[r2SCAN meta-GGA] strontium metatantalate (space group C2/m): ΔHf = -3.24 eV per atom
[r2SCAN meta-GGA] ScZrGa (space group P6_3/mmc): ΔHf = -0.50 eV per atom
[r2SCAN+rVV10] Cs2SnGeI6 (space group Fm-3m): ΔHf = -0.99 eV per atom
[r2SCAN meta-GGA] ScCo2Pt (space group Fmmm): ΔHf = -0.59 eV per atom
[r2SCAN meta-GGA] Ca2CuIrO6 (space group P-1): ΔHf = -1.80 eV per atom
[PET-MAD-S 1.6 (machine-learned potential)] Cu2GeSiAs4 (space group I-42m): ΔHf = -0.05 eV per atom
[r2SCAN meta-GGA] Be2PH (space group R-3m): ΔHf = -0.13 eV per atom
[r2SCAN meta-GGA] ditin trioxide (space group P2_1/c): ΔHf = -1.67 eV per atom